First-principles data

HfTaSi [I4/mmm]
functional: r2SCAN, harmonic
ratio of the lowest phonon gap's upper edge to its lower (1 if there is no gap) by r2SCAN: 1.32
zero-point energy by r2SCAN: 37.6 meV per atom
vibrational entropy at 298 K by r2SCAN: 90.9 J/(mol K)

NbNiB3 [Cmcm]
functional: r2SCAN, harmonic
ratio of the lowest phonon gap's upper edge to its lower (1 if there is no gap) by r2SCAN: 1.48
zero-point energy by r2SCAN: 81.4 meV per atom
vibrational entropy at 298 K by r2SCAN: 76.0 J/(mol K)

Ag2ZnSiSe4 [I-4]
functional: r2SCAN+rVV10, harmonic
ratio of the lowest phonon gap's upper edge to its lower (1 if there is no gap) by r2SCAN: 1.66
zero-point energy by r2SCAN: 29.5 meV per atom
vibrational entropy at 298 K by r2SCAN: 317.6 J/(mol K)

BiGaO3 [R3c]
functional: r2SCAN, harmonic
ratio of the lowest phonon gap's upper edge to its lower (1 if there is no gap) by r2SCAN: 1.16
zero-point energy by r2SCAN: 57.0 meV per atom
vibrational entropy at 298 K by r2SCAN: 116.5 J/(mol K)